Formula; Space group; Method; Wavenumber of the largest imaginary mode at the r²SCAN+U level (written as negative, 0 if absent) [cm^-1]; Highest lattice vibrational frequency from r2SCAN with a Hubbard U correction [cm^-1]; Mean phonon wavenumber at the r²SCAN+U level [cm^-1]; r2SCAN+U top-to-bottom frequency ratio of the first phonon gap (1 if gapless); E_ZPE (r²SCAN+U) [meV atom⁻¹]; S_vib (298 K, r2SCAN+U) [J/(mol K)]
Ba2CoO6Te; Fm-3m; harmonic phonons (r²SCAN+U, with PBE+U's Born charges); 0; 709; 302; 1.14; 56.1; 232